First-principles data

SevenNet-0 (machine-learned potential) gives Ga2AlB2As5 (R3m, no. 160) (ordered, space group R3m, 30% unlike pairs) a shear modulus (Hill average) of 32.27 GPa, a Young's modulus (Hill average) of 84.20 GPa, an elastic constant C11 of 113.3 GPa, an elastic constant C12 of 48.26 GPa, an elastic constant C13 of 43.69 GPa and an elastic constant C33 of 153.0 GPa.
MACE-MPA-0 (machine-learned potential) predicts that HfTaSi4C6 (Cm, no. 8) has a shear modulus (Hill average) of 63.70 GPa, a Young's modulus (Hill average) of 168.6 GPa, a Poisson's ratio (Hill average) of 0.324, a longitudinal speed of sound in a polycrystal of 6.232 km/s, a transverse speed of sound in a polycrystal of 3.183 km/s and an elastic Debye temperature of 464.2 K.
MACE-MPA-0 (machine-learned potential) gives V4FeZn (P4/mmm) a shear modulus (Hill average) of 61.27 GPa, a Young's modulus (Hill average) of 165.4 GPa, an elastic constant C11 of 228.4 GPa, an elastic constant C12 of 139.5 GPa, an elastic constant C13 of 162.0 GPa and an elastic constant C33 of 296.2 GPa.
PET-OMat-S (machine-learned potential) predicts that In4AlSb5 (I-4) has a shear modulus (Hill average) of 19.03 GPa, a Young's modulus (Hill average) of 49.08 GPa, an elastic constant C11 of 59.72 GPa, an elastic constant C12 of 25.85 GPa, an elastic constant C13 of 30.93 GPa and an elastic constant C33 of 55.13 GPa.
PBEsol gives SrVO2 (C2/m) a shear modulus (Hill average) of 88.88 GPa, a Young's modulus (Hill average) of 220.5 GPa, a largest spin moment on one atom of 2.023 μB, a Poisson's ratio (Hill average) of 0.240, a longitudinal speed of sound in a polycrystal of 6.698 km/s and a transverse speed of sound in a polycrystal of 3.916 km/s.
PET-MAD-S 1.6 (machine-learned potential) gives intermetallic Ti2PtCuAl4 (Amm2, no. 38) a shear modulus (Hill average) of 58.75 GPa, a Young's modulus (Hill average) of 152.1 GPa, a Poisson's ratio (Hill average) of 0.294, a longitudinal speed of sound in a polycrystal of 5.714 km/s, a transverse speed of sound in a polycrystal of 3.083 km/s and an elastic Debye temperature of 410.7 K.
PET-OMat-S (machine-learned potential) gives intermetallic CrMnCo4Al2 (R-3m, no. 166) a shear modulus (Hill average) of 96.88 GPa, a Young's modulus (Hill average) of 248.1 GPa, an elastic constant C11 of 343.1 GPa, an elastic constant C12 of 124.2 GPa, an elastic constant C13 of 97.95 GPa and an elastic constant C33 of 367.9 GPa.
PET-OMat-S (machine-learned potential) gives Al6N5As (P31m, no. 157) a shear modulus (Hill average) of 91.33 GPa, a Young's modulus (Hill average) of 228.9 GPa, an elastic constant C11 of 278.5 GPa, an elastic constant C12 of 110.2 GPa, an elastic constant C13 of 77.26 GPa and an elastic constant C33 of 306.3 GPa.